Computed values

| formula | symmetry | case | method | remark | result |
|---|---|---|---|---|---|
| TiGaB | No. 187 | +0.5% biaxial strain in the (0001) plane | DFT-HSE06 | - | atomic volume 12.2 Å³/atom |
| amorphous ScYO3 on 4H-SiC | - | - | r²SCAN with hybrid band edges | a learned potential made the glass; this method failed a lab check: barrier for electrons | conduction-edge offset (ScYO3 relative to 4H-SiC) 0.345 eV |
| Mo2S3Te | No. 10 | 2D sheet, 3 layers | HSE06+D3 | - | cleavage energy E_cl 0.37 J/m^2 |
| Ir2AgGa2 | No. 127 | - | DFT-r2SCAN | - | wavelength at the reflectance minimum 410 nm; reflectivity at the dip 38 % |
| Y3Ni6Sn5 | No. 71 | - | DFT-r2SCAN | - | bandgap calculated with spin–orbit coupling (SOC) 0.00 eV |
| Ba2Ca2SbAsO | No. 107 | at 300 K | r²SCAN+rVV10 | - | median v_g (heat carriers, highest-κ direction) 2.0 km/s; median lifetime of heat-carrying phonons along the direction of highest thermal conductivity 11 ps |
| BaSeO3 (barium selenite) | No. 62 | - | DFT-r2SCAN | - | bulk modulus B 49 GPa |
| YScTe2 | No. 166 | - | r²SCAN+rVV10 | - | plasma frequency 4.94 eV; v_F,rms 6.26 ×10⁵ m/s; ρ_0λ product 13.3 ×10⁻¹⁶ Ω m²; min. plasma freq. 4.91 eV; maximum Drude plasma frequency 4.96 eV; ρ_0λ along the best axis 13.2 ×10⁻¹⁶ Ω m² |
| LaNi7O12 | Im-3 | - | BEEF-vdW | - | DOS near E_F (about ±0.4 eV) 0.591 states/eV per atom; spin polarization P close to the Fermi level -26.06 %; highest spin magnetic moment among all atomic sites 0.575 Bohr magnetons |
| HfO2-Ta2O5-SiO2 glass (17.6 mol% Ta2O5 and 14.1 mol% SiO2, balance HfO2) | - | - | r²SCAN+rVV10 | a learned potential made the glass | mean Born effective charge of hafnium 5.02 e; mean Born effective charge of oxygen -2.35 e; mean Born effective charge of silicon 3.74 e; mean Born effective charge of tantalum 5.72 e |
| Cs2Si2Se5 | No. 15 | - | r²SCAN+rVV10 | - | atomic volume 33.7 Å³/atom |
| LaZnGe | No. 194 | - | DFT-PBEsol | - | calculated electronic band gap 0.00 eV |
| Ca2TaMoO6(010) surface | No. 11 | - | r²SCAN+U | - | specific surface energy 1.37 J/m^2 |
| BaRu3Ge6 | No. 63 | - | DFT-r2SCAN | - | number of 5p electrons per barium atom in filled states 5.9; Ba 5p-band center vs. E_F (occupied states) -13.56 eV; number of 4d electrons per ruthenium atom in filled states 7.5; Ru 4d-band center vs. E_F (occupied states) -2.63 eV; number of 4s electrons per germanium atom in filled states 1.5; Ge 4s-band center vs. E_F (occupied states) -8.44 eV |
| SrFe2AsN | No. 63 | - | DFT-r2SCAN | - | magnitude of the N quadrupole coupling constant 0.470 MHz; maximum nitrogen nuclear quadrupole resonance (NQR) frequency 0.360 MHz |
| amorphous Si62Ca38 oxynitride with 18% N | - | - | r²SCAN+rVV10 | a learned potential made the glass | density d 2.81 g/cm3 |